First-principles data

Within r2SCAN, trigonal EuIr2P2 (P3221, #154) (temp. 300 K) is found to have a lattice thermal conductivity within one 100 nm grain (a) of 2.6 W/(m K), a lattice thermal conductivity within one 100 nm grain (b) of 2.6 W/(m K) and a lattice thermal conductivity within one 100 nm grain (c) of 4.8 W/(m K).
the SiGe (Ge fraction 0.96875)–Si heterointerface grown on Si0.25Ge0.75(001) was studied in HSE06 with spin–orbit coupling, where its electron barrier from the first layer into the second equals -0.734 eV, its hole barrier from the first layer into the second equals 0.622 eV, its theoretical first layer's gap equals 0.739 eV and its theoretical second layer's gap equals 0.627 eV.
Within r2SCAN, orthorhombic Mg5Ir6Sn (Cmmm, #65) is found to have a unscreened plasma energy of free electrons of 6.98 eV, a least unscreened plasma energy over polarisations of 6.90 eV, a lowest plasmon of 18.90 eV, a plasmonic quality −ε1/ε2 at 633 nm of 0.02, a sunlight absorbed by an opaque piece of 34 % and a daylight through a 10 nm film of 31 %.
Within r²SCAN with spin–orbit coupling, rhombohedral YHf3Fe8 (R3m, #160) is found to have an orbital moments (spins along a, Y) of -0.005 μB.
Within PBEsol, the (100) surface plane of monoclinic Nb6Mo (C2/m, #12) (t_film = 5.1 Å) is found to have a surface energy of 2.65 J/m².
ilmenite-type ZnGeO3 (R-3, #148) ((0001) plane strained biaxially by +1.2%) was studied in rigid-ion Morse (force field), where its volume equals 9.9 Å³ per atom.
Within PBEsol, tetragonal YZnIn2 (P4/mmm, #123) is found to have a lowest optical phonon at the zone centre (negative if imaginary) of 87.73 cm⁻¹.
Within SCAN+rVV10, tetragonal La2AsO2 (I4/mmm, #139) is found to have a density of states within about 0.2 eV of the Fermi level of 0.201 states/eV per atom.
tetragonal YZrO2 (P4/mmm, #123) was studied in r2SCAN, where its density of states within about 0.2 eV of the Fermi level equals 0.431 states/eV per atom, its mean Fermi velocity equals 6.286 10⁵ m/s, its Drude plasma energy (mean over directions) equals 7.097 eV, its Drude plasma energy (in the basal plane) equals 7.508 eV, its Drude plasma energy (along c) equals 6.196 eV and its resistivity times mean free path, ρλ (mean over directions) equals 7.975 10⁻¹⁶ Ω m².
Within r2SCAN, Sr3GaO2 (P21/m) is found to have a volume of 21.9 Å³ per atom.
Within r2SCAN, tetragonal Nb14VW (P4/mmm, #123) is found to have a volume of 17.7 Å³ per atom.
Nb(110) on Al2O3(01−12) (corundum structure) was studied in r²SCAN+rVV10 with HSE06 band edges, where its electron barrier equals 3.57 eV.
Within r²SCAN+rVV10, cubic TlSrBiTeO6 (F-43m, #216) is found to have a volume of 14.9 Å³ per atom.
Y6CTe3Se2 (C2/m) was studied in r²SCAN+rVV10, where its shear modulus equals 46.8 GPa, its Young's modulus equals 117 GPa, its Poisson ratio equals 0.25, its density equals 6.01 g/cm³, its hydrostatic bulk modulus equals 76.7 GPa and its universal anisotropy index equals 0.71.
Holes in Sr10(PO4)6S (P-3) was studied in HSE06 with spin–orbit coupling (remark: The holes are so heavy that they may hop rather than move in bands, which the calculation assumes), where its Seebeck coefficient at 900 K (doping 1e+18 per cm³) equals 754 μV/K, its Seebeck coefficient at 900 K (doping 1e+19 per cm³) equals 556 μV/K, its Seebeck coefficient at 900 K (doping 1e+20 per cm³) equals 356 μV/K and its Seebeck coefficient at 900 K (doping 1e+21 per cm³) equals 146 μV/K.
Within r²SCAN+rVV10, CsCl-type TlI (Pm-3m) is found to have a rms displacement along one axis at 298 K (Tl) of 0.208 Å and a rms displacement along one axis at 298 K (I) of 0.159 Å.
Within a thermal average over PBEsol's bands (fitted to HSE06's), orthorhombic GeS is found to have a holes' conductivity mass on HSE06's bands of 0.989 mₑ.
Within r²SCAN+rVV10 with HSE06 band edges, the Bi(0001)/rhombohedral trifluoride-type AlF3(11−20) interface is found to have an electron barrier of 1.71 eV.
monoclinic Ga4SbAs3 (Cm, #8) (ε_[001] = -1.5%, uniaxial) was studied in LDA, where its volume equals 23.7 Å³ per atom.
triclinic CsPb2NpCl8 (P-1, #2) was studied in r²SCAN+rVV10, where its energy above hull equals 107 meV/atom, its cohesive energy equals 3.74 eV/atom, its density equals 4.60 g/cm³ and its formation energy with spin-orbit coupling equals -1.808 eV/atom.
Within r2SCAN, hexagonal Mg3PdCu2In3 (P-62m, #189) is found to have a permittivity at 633 nm (ε1) of -14 and a permittivity at 633 nm (ε2) of 23.
orthorhombic Tl2SbF5 (Cmcm, #63) was studied in r²SCAN+rVV10 shifted to the HSE06 gap, where its refractive index at 589 nm (along a) equals 1.96, its refractive index at 589 nm (along b) equals 1.87 and its refractive index at 589 nm (along c) equals 1.94.
tetragonal CaPtP (I41md, #109) was studied in r2SCAN, where its nearest neighbours (Pt–P) equals 2.35 Å and its nearest neighbours (Ca–P) equals 3.09 Å.
Within r²SCAN+rVV10, monoclinic RhPtSb6 (C2/m, #12) is found to have a resistivity times mean free path along worst axis of 36.6 ×10⁻¹⁶ Ω m².
Within r²SCAN+rVV10, monoclinic TlErP2Se6 (P21, #4) is found to have an elastic constant (C11) of 63.5 GPa, an elastic constant (C12) of 21.2 GPa, an elastic constant (C13) of 18.9 GPa, an elastic constant (C22) of 51.0 GPa, an elastic constant (C23) of 22.5 GPa and an elastic constant (C33) of 37.1 GPa.
Within PBEsol+SOC, the (100) surface of UFe2Si2 (I4/mmm) (3.9 Å film) is found to have a work function of 4.47 eV.
Within r²SCAN+rVV10, rhombohedral Ba2AuAl (R3m, #160) is found to have a states at the Fermi level per eV per atom of its element (Ba 5d) of 0.69, a states at the Fermi level per eV per atom of its element (Au 5d) of 0.066 and a states at the Fermi level per eV per atom of its element (Al 3p) of 0.70.
monoclinic MoBr3Cl (C2/m, #12) was studied in r²SCAN+U+rVV10, where its net magnetic moment equals 0.40 μB per atom.
L21 YAu2In was studied in r2SCAN, where its mean Bader charge (Y) equals 1.78 e, its mean Bader charge (Au) equals -1.10 e and its mean Bader charge (In) equals 0.42 e.
La6TiNbBi10 (P-31m) (-0.5% biaxial strain in the (0001) plane) was studied in PBEsol, where its density of states within about 0.4 eV of the Fermi level equals 0.571 states/eV per atom and its mean in-plane stress, positive in tension equals -0.529 GPa.
Within HSE06, trigonal Cs3Ac(AsO4)2 (P-3m1, #164) is found to have a theoretical band gap of 5.63 eV.
Within r2SCAN, orthorhombic TaVIr10 (Imm2, #44) is found to have a volume of 14.4 Å³ per atom.